Computed values

rhombohedral cadmium thioindate (CdIn2S4) [No. 160] by LDA → cell volume V (hexagonal axes) 495.0 Å³, number of atoms in the cell 21
hexagonal nickel monoselenide [No. 194] by PW91 → conventional cell volume 63.72 Å³, number of formula units Z 2
InGaSe2 [R3m] by PET-OMAD-S+D3(BJ) (machine-learned potential) → conventional cell volume (hexagonal axes) 299.5 Å³, number of atoms in the cell 12
Ba2CaOsO6 [Fm-3m] by revPBE → unit cell volume 616.5 Å³, number of atoms in the cell 40
LiCaP [Pnma] by r2SCAN → volume of the unit cell 228.1 Å³, number of atoms in the cell 12
hexagonal Ca2Mg3Ir [No. 194] by r²SCAN+D3(BJ) → volume of the conventional unit cell 272.5 Å³, number of atoms in the cell 12
monoclinic Na2Ga2SSe3 [No. 5] by HISS → unit cell volume 405.5 Å³, number of formula units Z 2, volume per atom 25.34 Å³
monoclinic bismuth orthoniobate (BiNbO4) [No. 15] by HSE06 → conventional cell volume 313.8 Å³, number of atoms in the cell 24
cubic Cs2AgGaF6 [No. 225] by PBE → volume of the unit cell 722.1 Å³, number of formula units Z 4
sulvanite copper niobium selenide by r2SCAN → cell volume V (8 atoms) 181.6 Å³
tetragonal Ir4Mg3Si [No. 139] by HSE06 → volume of the conventional unit cell (Z = 2) 222.0 Å³
orthorhombic Cd2LaPt [No. 63] by r2SCAN → unit cell volume (16 atoms) 373.4 Å³
monoclinic MgCd3ZnTe5 [No. 8] by PBEsol → unit-cell volume 654.0 Å³, number of atoms in the cell 20
monoclinic NbWTiC3 [No. 8] by r²SCAN+SOC → unit cell volume 131.4 Å³, number of atoms in the cell 12
rock-salt scandium monosulphide by PET-OMat-S (machine-learned potential) → cell volume 142.4 Å³, number of formula units Z 4
CmPt2Sn [P63/mmc] by r2SCAN → cell volume (8 atoms) 166.9 Å³
hexagonal tantalum(IV) selenide (TaSe2) [No. 194] by PBE+D3(BJ) → cell volume V (Z = 2) 128.8 Å³
tetragonal La2RuPdGe2 [No. 115] by r2SCAN → conventional cell volume (6 atoms) 132.8 Å³
monoclinic AlCu [No. 11] by r²SCAN+SOC → cell volume V 53.20 Å³, number of atoms in the cell 4
orthorhombic Pb4Sn3S7 [No. 44] by PBEsol → unit cell volume 695.8 Å³, number of atoms in the cell 28
orthorhombic CsGaOSe [No. 25] by PBE → unit cell volume (Z = 1) 106.7 Å³, volume per atom 26.68 Å³
orthorhombic YPd3O6 [No. 65] by r2SCAN → cell volume V (20 atoms) 240.4 Å³, volume per atom 12.02 Å³
Hf2TiO6 [C2/c] by r2SCAN → unit-cell volume 397.4 Å³, number of formula units Z 4
tetragonal CsInCl2F2 [No. 123] by r2SCAN → cell volume V 153.1 Å³, number of formula units Z 1, volume per atom 25.51 Å³
tetragonal indium monobismuthide (InBi) [No. 129] by HSE06 → unit cell volume (Z = 2) 122.4 Å³
rhombohedral Ge4P7N [No. 146] by PBEsol → cell volume V (hexagonal axes) 587.0 Å³, number of atoms in the cell 36
orthorhombic AlGe [No. 61] by r2SCAN → unit-cell volume 323.0 Å³, number of atoms in the cell 16
RbLiCl2 [Cmcm] by HSE06 → volume of the conventional unit cell 436.7 Å³, number of formula units Z 4
Au3Cu [P21/m] by PET-OMat-S (machine-learned potential) → cell volume V 264.5 Å³, number of atoms in the cell 16
Hf2GaGe2Te [Cmcm] by r²SCAN+rVV10 → unit-cell volume 461.5 Å³, number of atoms in the cell 24
VSe [P-6m2] by PBEsol+SOC → unit-cell volume 30.02 Å³, number of formula units Z 1
MoIr5 [Cmmm] by MACE-MPA-0 (machine-learned potential) → unit-cell volume 175.7 Å³, number of formula units Z 2